DFT results

| Formula | Space group | Case | Theory | Cell volume per atom [A^3/atom] |
|---|---|---|---|---|
| C3H3BrN2O3 | P21/m | at 4 GPa | r2SCAN+D3(BJ) | 9.8 |